Eu$_{3}$Au$_{8}$Sn$_{4}$ [P6$_{3}$mc]
functional: PBE+U
cell volume V: 711.9 Å³
number of atoms in the cell: 30

BaSb2Se4 [P21/c]
functional: r2SCAN
unit-cell volume (Z = 8): 1713 Å³